Computed values

compound; symmetry; method; cell volume (Z = 2) [Å³]; volume per atom [Å³]
Y2MnInO6; Pmc21; r²SCAN+U; 265.2; 13.26